Simulation summary

PBEsol gives Sr2SiH8 (space group C2/m) a V/N of 13 Å³ per atom.

r2SCAN predicts that Ba2CmSbO6 (space group R-3) has a V/N of 16 Å³ per atom.

r2SCAN+U gives the cesium thallium neptunium bromide CsTlNpBr6 (space group P-31c) a V/N of 42 Å³ per atom.

r2SCAN gives VIr2Zn2 (space group Cmmm) a V/N of 14 Å³ per atom.

HSE06 gives Sr2ZnO2Cl2 (space group I4/mmm) a V/N of 18 Å³ per atom.

LDA gives Al6N2P3As (space group P3m1) (at 8 GPa) a V/N of 16 Å³ per atom.

PBEsol predicts that intermetallic Ru5Rh3 (space group Amm2) has a V/N of 13 Å³ per atom.

PBEsol predicts that Na2BrI (space group R-3m) has a V/N of 29 Å³ per atom.